Simulation summary

Calculations on the lithium interstitial in magnesium selenate (MgSeO4) (#63) (assuming phase equilibrium with the bulk decomposition products) with r2SCAN with HSE06 band edges (remark: further charges may be stable) yield a ΔE_f(q = +1) with the Fermi energy at the VBM of -2.16 eV. Calculations on aluminum incorporated on the magnesium sublattice in MgMoO4·H2O (#2) (in the growth environment that most promotes this defect) with r2SCAN with HSE06 band edges (remark: further charges may be stable) yield a ΔE_f(q = +1) with the Fermi energy at the VBM of -2.84 eV and a ΔE_f(q = 0) with the Fermi energy at the VBM of 2.03 eV.